DFT results

- Mo2C [Pbcn]: RPBE unit cell volume (Z = 4) 152.0 Å³, volume per atom 12.67 Å³
- MgCd2Te3 [Cmc21]: r2SCAN+D3(BJ) unit cell volume (Z = 4) 819.3 Å³
- Ti2WAu [Ama2]: BEEF-vdW unit cell volume (Z = 4) 264.7 Å³, volume per atom 16.54 Å³
- Nb2CAs MAX phase: r2SCAN meta-GGA unit cell volume 115.0 Å³, number of atoms in the cell 8, volume per atom 14.37 Å³
- PbTi2SnO6 [P4/mmm]: SevenNet-l3i5 (machine-learned potential) unit cell volume 124.6 Å³, number of atoms in the cell 10
- MgGdCo4 [F-43m]: GGA-PBEsol (remark: not the ground state) unit cell volume (24 atoms) 331.2 Å³
- LaRhF6 [R-3]: GGA-PBEsol (remark: doubtful) unit cell volume (hexagonal axes) 419.8 Å³, number of formula units Z 3
- SnSiO4 [F-43m]: SCAN unit cell volume 531.6 Å³, number of formula units Z 4
- TiRh [P4/mmm]: PET-OMAD-S (machine-learned potential) unit cell volume (2 atoms) 28.80 Å³, volume per atom 14.40 Å³
- Li4BaCa2Si2N6 [C2/m]: r2SCAN meta-GGA unit cell volume (30 atoms) 378.9 Å³
- YTiAu6 [Pmm2]: r2SCAN meta-GGA unit cell volume 146.7 Å³, number of formula units Z 1
- Er2Co3Ga4Al5 [Cmcm]: GGA-PBE unit cell volume 873.0 Å³, number of atoms in the cell 56
- LiBe2H5 [Pmc21]: GGA-PBE unit cell volume 152.6 Å³, number of atoms in the cell 16
- Mg2Si3Te6S2 [C2]: r2SCAN+rVV10 unit cell volume 875.4 Å³, number of atoms in the cell 26
- alpha′-Ag3In [Pm-3m]: PET-OMat-S (machine-learned potential) unit cell volume (Z = 1) 76.00 Å³
- ZrTi2N3 [Immm]: r2SCAN meta-GGA unit cell volume 125.0 Å³, number of atoms in the cell 12
- Ba3In2Ga2 [C2/m]: r2SCAN meta-GGA unit cell volume (14 atoms) 493.8 Å³
- WTaSi4C6 [P3m1]: SevenNet-0 (machine-learned potential) unit cell volume (Z = 1) 137.0 Å³
- Ti3Mn2Ga3 [P-62m]: r2SCAN meta-GGA unit cell volume 123.4 Å³, number of formula units Z 1, volume per atom 15.42 Å³
- Sc3Pd2Ga3Si [P-62m]: DFT-LDA unit cell volume (Z = 1) 148.3 Å³, volume per atom 16.48 Å³
- RhPtZnAl [P4mm]: r2SCAN meta-GGA unit cell volume 54.72 Å³, number of atoms in the cell 4
- Ca2NBr [R3m]: PET-OMat-S (machine-learned potential) unit cell volume (hexagonal axes, 12 atoms) 251.2 Å³
- zinc-blende MgS: DFT-LDA unit cell volume (Z = 4) 179.5 Å³
- VCr4Mo2 [R-3m]: r2SCAN meta-GGA unit cell volume (hexagonal axes, Z = 3) 269.7 Å³
- VNbC2 [P-6m2]: GGA-PBE unit cell volume 48.17 Å³, number of formula units Z 1
- Sc6Cr16Au7 [Fm-3m]: GGA-PBE unit cell volume (Z = 4) 2014 Å³
- Ba3Gd2P4S16 [Pbcn]: BLYP unit cell volume 2818 Å³, number of formula units Z 4
- Ba12Cu10Zr11O39 [P-42m]: r2SCAN meta-GGA unit cell volume (72 atoms) 1092 Å³
- PdNi3Si4 [Pmc21]: r2SCAN meta-GGA unit cell volume 202.3 Å³, number of formula units Z 2
- argyrodite Li6PO5Cl: SevenNet-l3i5 (machine-learned potential) unit cell volume 580.3 Å³, number of atoms in the cell 52, volume per atom 11.16 Å³
- Cs2CuAuC4 [P4/mmm]: BEEF-vdW unit cell volume 244.3 Å³, number of formula units Z 1
- C15 CaIr2: optB86b-vdW unit cell volume 428.3 Å³, number of formula units Z 8